Pt₃Sb (I4/mmm, tetragonal), n-type carriers by HSE06+SOC => Seebeck coefficient at 900 K (doping 1e+18 per cm³) -4 μV/K, Seebeck coefficient at 900 K (doping 1e+19 per cm³) -4 μV/K, Seebeck coefficient at 900 K (doping 1e+21 per cm³) -7 μV/K
Bi4SnS7 (P-3m1), electrons by r²SCAN+SOC (remark: The undoped crystal's own electrons and holes change the coefficient by 10 μV/K or more up to 10¹⁸ per cm³ at 300 K, up to 10¹⁹ at 600 K and up to 10¹⁹ at 900 K, and the second set's often at heavier doping and lower temperature too. Those values hang on the gap, and on giving electrons and holes the same relaxation time. r2SCAN usually makes a gap too narrow. HSE06 gives these bands a gap of 0.50 eV) => Seebeck coefficient at 900 K (doping 1e+18 per cm³) -113 μV/K, Seebeck coefficient at 900 K (doping 1e+19 per cm³) -121 μV/K, Seebeck coefficient at 900 K (doping 1e+20 per cm³) -115 μV/K